DFT results

When RbCdBr3 (space group Pnma) is calculated with r²SCAN+rVV10, the isochoric heat capacity (50 K) is 73.5 J/(mol K), the isochoric heat capacity (100 K) is 106.5 J/(mol K), the isochoric heat capacity (200 K) is 119.5 J/(mol K), the isochoric heat capacity (298 K) is 122.5 J/(mol K), the isochoric heat capacity (600 K) is 124.0 J/(mol K) and the isochoric heat capacity (1000 K) is 124.5 J/(mol K).
When Sr2TeI2 (space group P-3m1) is calculated with r²SCAN+rVV10, the isochoric heat capacity (50 K) is 75.5 J/(mol K), the isochoric heat capacity (100 K) is 107.5 J/(mol K), the isochoric heat capacity (200 K) is 120.0 J/(mol K), the isochoric heat capacity (298 K) is 122.5 J/(mol K), the isochoric heat capacity (600 K) is 124.0 J/(mol K) and the isochoric heat capacity (1000 K) is 124.5 J/(mol K).
When La3SbO4Cl4 (space group Pmm2, No. 25) is calculated with DFT-r2SCAN, the isochoric heat capacity (50 K) is 67 J/(mol K), the isochoric heat capacity (100 K) is 156 J/(mol K), the isochoric heat capacity (200 K) is 236 J/(mol K), the isochoric heat capacity (298 K) is 266 J/(mol K), the isochoric heat capacity (600 K) is 290 J/(mol K) and the isochoric heat capacity (1000 K) is 296 J/(mol K).
We ran r²SCAN+rVV10 on Al5AuTe8 (space group P-42m, No. 111) and found that its isochoric heat capacity (50 K) is 143 J/(mol K), its isochoric heat capacity (100 K) is 228 J/(mol K), its isochoric heat capacity (200 K) is 302 J/(mol K), its isochoric heat capacity (298 K) is 326 J/(mol K), its isochoric heat capacity (600 K) is 343 J/(mol K) and its isochoric heat capacity (1000 K) is 347 J/(mol K).